According to r²SCAN, LaAu3Ga4 in P4/mmm, tetragonal has an energy above hull (E_hull) of 18 meV atom⁻¹, an atomisation energy per atom of 3.74 eV per atom, a DOS at the Fermi level of 0.43 per eV per atom, a band value of the electronic specific heat coefficient of 8.16 mJ/(mol K²), a density ρ of 10.35 g/cm³ and a formation energy E_f calculated with spin–orbit coupling (SOC) of -0.573 eV per atom.
At the r²SCAN level, CaNiPtGe2 in I-4m2, tetragonal shows an energy above hull (E_hull) of 36 meV atom⁻¹, an atomisation energy per atom of 4.70 eV per atom, a DOS at the Fermi level of 0.57 per eV per atom, a band value of the electronic specific heat coefficient of 6.75 mJ/(mol K²), a density ρ of 8.26 g/cm³ and a formation energy E_f calculated with spin–orbit coupling (SOC) of -0.658 eV per atom.
According to r²SCAN, Y4Ga2N in I4/mmm has an energy above hull (E_hull) of 83 meV atom⁻¹, an atomisation energy per atom of 4.79 eV per atom, a DOS at the Fermi level of 0.44 per eV per atom, a band value of the electronic specific heat coefficient of 7.21 mJ/(mol K²) and a density ρ of 5.18 g/cm³.
At the r²SCAN level, ScHf4NbSi4 in P4/m, tetragonal shows an energy above hull (E_hull) of 30 meV atom⁻¹, an atomisation energy per atom of 6.28 eV per atom, a DOS at the Fermi level of 0.62 per eV per atom, a band value of the electronic specific heat coefficient of 14.7 mJ/(mol K²), a density ρ of 9.04 g/cm³ and a formation energy E_f calculated with spin–orbit coupling (SOC) of -0.822 eV per atom.
At the r²SCAN level, Ta2Ni2Zn in P4/mbm shows an energy above hull (E_hull) of 88 meV atom⁻¹, an atomisation energy per atom of 5.51 eV per atom, a DOS at the Fermi level of 0.59 per eV per atom, a band value of the electronic specific heat coefficient of 7.00 mJ/(mol K²), a density ρ of 12.69 g/cm³ and a formation energy E_f calculated with spin–orbit coupling (SOC) of -0.174 eV per atom.
At the r²SCAN level, Ti4Pd3Pt in Pmmm shows an energy above hull (E_hull) of 97 meV atom⁻¹, an atomisation energy per atom of 5.19 eV per atom, a DOS at the Fermi level of 1.15 per eV per atom, a band value of the electronic specific heat coefficient of 21.68 mJ/(mol K²), a density ρ of 9.33 g/cm³ and a formation energy E_f calculated with spin–orbit coupling (SOC) of -0.594 eV per atom.
According to r²SCAN, Y2CoNiC in P4/mmm, tetragonal has an energy above hull (E_hull) of 85 meV atom⁻¹, an atomisation energy per atom of 5.33 eV per atom, a DOS at the Fermi level of 0.39 per eV per atom, a band value of the electronic specific heat coefficient of 4.55 mJ/(mol K²) and a density ρ of 5.93 g/cm³.
According to r²SCAN, ScHf4Fe5 in P4/mmm has an energy above hull (E_hull) of 112 meV atom⁻¹, an atomisation energy per atom of 5.36 eV per atom, a DOS at the Fermi level of 0.22 per eV per atom, a band value of the electronic specific heat coefficient of 5.3 mJ/(mol K²), a density ρ of 11.37 g/cm³ and a formation energy E_f calculated with spin–orbit coupling (SOC) of -0.092 eV per atom.
At the r²SCAN level, Pd3Cu3Au2 in Pmmm, orthorhombic shows an energy above hull (E_hull) of 28 meV atom⁻¹, an atomisation energy per atom of 3.96 eV per atom, a DOS at the Fermi level of 0.36 per eV per atom, a band value of the electronic specific heat coefficient of 6.80 mJ/(mol K²), a density ρ of 13.06 g/cm³ and a formation energy E_f calculated with spin–orbit coupling (SOC) of -0.118 eV per atom.
According to r²SCAN, Ti6MoRh5 in Cmmm has an energy above hull (E_hull) of 8 meV atom⁻¹, an atomisation energy per atom of 5.83 eV per atom, a DOS at the Fermi level of 0.90 per eV per atom, a band value of the electronic specific heat coefficient of 25.3 mJ/(mol K²) and a density ρ of 8.39 g/cm³.
According to r²SCAN, Ta4NiIr in I422, tetragonal has an energy above hull (E_hull) of 77 meV atom⁻¹, an atomisation energy per atom of 7.65 eV per atom, a DOS at the Fermi level of 0.88 per eV per atom, a band value of the electronic specific heat coefficient of 12.54 mJ/(mol K²), a density ρ of 16.44 g/cm³ and a formation energy E_f calculated with spin–orbit coupling (SOC) of -0.399 eV per atom.
At the r²SCAN level, Ti3Co4Cu in R-3m shows an energy above hull (E_hull) of 29 meV atom⁻¹, an atomisation energy per atom of 4.88 eV per atom, a DOS at the Fermi level of 0.43 per eV per atom, a band value of the electronic specific heat coefficient of 8.08 mJ/(mol K²) and a density ρ of 7.35 g/cm³.
According to r²SCAN, Mg3NiIr2 in Cmmm has an energy above hull (E_hull) of 81 meV atom⁻¹, an atomisation energy per atom of 4.27 eV per atom, a DOS at the Fermi level of 0.37 per eV per atom, a band value of the electronic specific heat coefficient of 5.22 mJ/(mol K²), a density ρ of 9.86 g/cm³ and a formation energy E_f calculated with spin–orbit coupling (SOC) of -0.243 eV per atom.
At the r²SCAN level, Cu13As2 in P-1, triclinic shows an energy above hull (E_hull) of 48 meV atom⁻¹, an atomisation energy per atom of 3.71 eV per atom, a DOS at the Fermi level of 0.28 per eV per atom, a band value of the electronic specific heat coefficient of 9.8 mJ/(mol K²) and a density ρ of 8.83 g/cm³.
According to r²SCAN, LiTa4O8 in Cm, monoclinic has an energy above hull (E_hull) of 0.0 meV atom⁻¹, an atomisation energy per atom of 7.15 eV per atom, a DOS at the Fermi level of 0.13 per eV per atom, a band value of the electronic specific heat coefficient of 4.0 mJ/(mol K²), a density ρ of 9.18 g/cm³ and a formation energy E_f calculated with spin–orbit coupling (SOC) of -2.832 eV per atom.
At the r²SCAN level, Zr5Al3C in P6_3/mcm, hexagonal shows an energy above hull (E_hull) of 61 meV atom⁻¹, an atomisation energy per atom of 5.77 eV per atom, a DOS at the Fermi level of 0.69 per eV per atom, a band value of the electronic specific heat coefficient of 14.67 mJ/(mol K²) and a density ρ of 5.41 g/cm³.